Simulation summary

[DFT-r2SCAN] CaO [P63/mmc, No. 194]: mean Bader basin volume V_Bader of Ca = 11.8 Å3, mean Bader basin volume V_Bader of O = 15.8 Å3
[r2SCAN+U shifted to the HSE06 gap] BiCrO3 [R3c]: real part of the refractive index at 589 nm with the electric field perpendicular to c = 2.57, refractive index for 589 nm light polarised parallel to the c-axis = 2.51